Computed values

According to r2SCAN, orthorhombic Ca2CuSn3 (space group Pmm2) has an interband contribution to ε2 at 0.5 eV of 17, an interband contribution to ε2 at 0.75 eV of 19, an interband contribution to ε2 at 1 eV of 12, an interband contribution to ε2 at 1.25 eV of 16, an interband contribution to ε2 at 1.5 eV of 13 and an interband contribution to ε2 at 2 eV of 23.